r²SCAN run on cubic CaFe₄Au₃O₁₂ (Im-3) finished: volume of the conventional unit cell = 428.0 Å³, number of atoms in the cell = 40
r²SCAN run on tetragonal Mo₄As (P4/nmm) finished: unit cell volume (Z = 2) = 157.6 Å³
rev-vdW-DF2 run on Sb2Si3S9 (P63/m) finished: conventional cell volume = 715.6 Å³, number of atoms in the cell = 28
PBE run on tetragonal Y₃Ge₂F (P-4m2) finished: unit cell volume (6 atoms) = 144.7 Å³, volume per atom = 24.11 Å³
PET-MAD-S 1.6 (machine-learned potential) run on rhombohedral Sn₂GeSi (R3m) finished: volume of the unit cell (hexagonal axes) = 338.1 Å³, number of atoms in the cell = 12
rev-vdW-DF2 run on Ti4Se3Te5 (Pm) finished: unit-cell volume = 314.0 Å³, number of atoms in the cell = 12
r²SCAN run on Sr2OPo (P4/nmm) finished: conventional cell volume = 226.0 Å³, number of formula units Z = 2
r²SCAN run on tetragonal Mg₂ZrIn₄Sn (I4/mmm) finished: cell volume V (16 atoms) = 369.1 Å³
PBE run on orthorhombic Mg₂ZnSiO₅ (Cmme) finished: unit cell volume (Z = 4) = 389.4 Å³
r²SCAN+D3(BJ)-ATM run on trigonal In₆PAs₅ (P3m1) finished: unit cell volume (Z = 1) = 332.4 Å³
r²SCAN+rVV10 run on orthorhombic CaMoO₃ (Imma) finished: cell volume = 237.2 Å³, number of formula units Z = 4
PBEsol run on cubic Na₃Ir₄Ge₄ (I-43m) finished: cell volume = 424.6 Å³, number of atoms in the cell = 22
r²SCAN run on cubic ScRuNiAl (F-43m) finished: unit cell volume (16 atoms) = 225.8 Å³
r²SCAN run on monoclinic VPO₄·H₂O (C2/c) finished: unit cell volume (36 atoms) = 349.2 Å³
r²SCAN run on rhombohedral AlN (R3m) finished: conventional cell volume (hexagonal axes) = 312.1 Å³, number of formula units Z = 15, volume per atom = 10.40 Å³
PBE run on rhombohedral ZnGeN₂ (R3m) finished: unit cell volume (hexagonal axes) = 143.3 Å³, number of formula units Z = 3